DFT results

formula	symmetry	theory	remark	result
K4(O2)6Cl	Im-3	DFT (r2SCAN)	-	total spin moment 1.00 μB per formula unit
orthorhombic ZnBeS2	Pmc21, #26	r2SCAN+rVV10	-	total magnetic moment 0.00 μB per formula unit
trigonal CaMgP2S6	P312, #149	DFT (PBE)	-	total spin moment 0.00 μB per formula unit
Fe3Pt5CoNi	Pm	DFT (r2SCAN)	another spin order may be lower	total magnetic moment 14.48 μB/formula unit
monoclinic Li9MgB9	Cm, #8	DFT (r2SCAN)	-	net magnetic moment 0.00 μB per formula unit
orthorhombic LaHfO2(AsO4)	Pbcn, #60	r2SCAN+rVV10	-	total magnetic moment 0.00 μB/formula unit
RbTlBi2S4	P2/m	DFT (r2SCAN)	-	total magnetic moment per formula unit 0.00 μB
orthorhombic BaCaGe	Pnma, #62	hybrid DFT (HSE06)	-	net magnetic moment 0.00 μB/formula unit
trigonal Sr3CoTa2O9	P-3m1, #164	r2SCAN+U	-	total magnetic moment per formula unit 0.00 μB
Tl2Te	P63/mmc	r2SCAN+rVV10	-	total magnetic moment per formula unit 0.00 μB
alpha-calcium difluoride	-	r2SCAN+rVV10	-	total magnetic moment per formula unit 0.00 μB
trigonal Sc2MnOs2Sn	P-3m1, #164	PBEsol+SOC	another spin order may be lower	magnetic moment 2.92 μB/formula unit
tetragonal Mn3Co4Pd	P-4m2, #115	DFT (r2SCAN)	doubtful; another spin order may be lower	total magnetic moment 6.13 μB/formula unit
Co2PBr	P-6m2	rev-vdW-DF2	another spin order may be lower	net magnetic moment 1.65 μB/formula unit
AgAuOF2	Pnma	DFT (PBE)	-	total magnetic moment per formula unit 0.00 μB
tetragonal K4Ca2As2Te	I4/mmm, #139	r2SCAN+rVV10	-	total spin moment 0.00 μB per formula unit
LuCO3(OH)	C2/m	r2SCAN+D4	-	net moment per formula unit 0.00 μB
cubic BaScO3	Pm-3m, #221	DFT (r2SCAN)	-	magnetic moment per formula unit 1.0 μB
tetragonal Sr2Fe2OS2F2	I4/mmm, #139	DFT (PBEsol)	other calculations of this phase find no net moment	net magnetic moment 6.85 μB per formula unit
FeNi4Al3	Cmmm	HISS	not the ground state	magnetic moment per formula unit 4.92 μB
monoclinic PtNi2Ag3O6	C2/m, #12	DFT (r2SCAN)	-	total spin moment per formula unit 3.0 μB
C15 LuRh2	Fd-3m, #227	PBE+D3	-	net magnetic moment 0.00 μB per formula unit
rhombohedral Ag2Ge2RuS5	R-3m, #166	r2SCAN+rVV10	-	magnetic moment 0.00 μB per formula unit
trigonal Ir3Se2Br5	P3, #143	r2SCAN+D4	-	total spin moment per formula unit 0.00 μB